When Ca2ZnGe2O7 in P-421m is calculated with rigid-ion Morse (force field), the cell volume (Z = 2) is 343.3 Å³.
When Pb₅SnS₅Te in P3m1, trigonal is calculated with HISS, the unit cell volume (Z = 1) is 346.9 Å³ and the volume per atom is 28.91 Å³.
We ran r2SCAN on CaTa2F11 in Ibam and found that its cell volume (Z = 4) is 794.6 Å³.
We ran r2SCAN on LaMnPt in Pnma and found that its conventional cell volume is 267.0 Å³ and its number of formula units Z is 4.
When Sc₂FeCo in I4/mmm, tetragonal is calculated with r2SCAN, the volume of the unit cell (Z = 2) is 128.8 Å³.
When Cs₃RbTl₂In₂Te₄ in Pm, monoclinic is calculated with r2SCAN, the unit cell volume (12 atoms) is 537.8 Å³ and the volume per atom is 44.82 Å³.
When Rb₂PbSe₂O₈ in R-3m, rhombohedral is calculated with revTPSS, the cell volume V (hexagonal axes) is 647.1 Å³, the number of atoms in the cell is 39 and the volume per atom is 16.59 Å³.
We ran TM on NbAsS in Immm and found that its unit cell volume (12 atoms) is 206.7 Å³ and its volume per atom is 17.22 Å³.
When beta-NbRu is calculated with PBE, the unit cell volume is 31.93 Å³ and the number of formula units Z is 1.
When Sr₂RhRuO₈ in P1, triclinic is calculated with r2SCAN, the unit cell volume is 174.0 Å³ and the number of formula units Z is 1.
When SnWO₅ in Cm, monoclinic is calculated with AM05, the cell volume V is 201.2 Å³ and the number of atoms in the cell is 14.
When Zr₆C₃N in C2, monoclinic is calculated with r2SCAN, the unit cell volume (20 atoms) is 309.8 Å³.
When Mg₁₄GaAl in P-6m2, hexagonal is calculated with r2SCAN, the cell volume is 344.2 Å³ and the number of atoms in the cell is 16.
When Cd₂HfO₄ in C2/m, monoclinic is calculated with SevenNet-l3i5+D3(BJ) (machine-learned potential), the unit-cell volume is 190.5 Å³ and the number of formula units Z is 2.
When KFe₂O₄ in R-3, rhombohedral is calculated with r2SCAN, the volume of the unit cell (hexagonal axes) is 622.9 Å³ and the number of formula units Z is 6.
When cobalt diantimonide (CoSb₂) in I4/mcm, tetragonal is calculated with PBEsol, the unit-cell volume (Z = 4) is 224.3 Å³.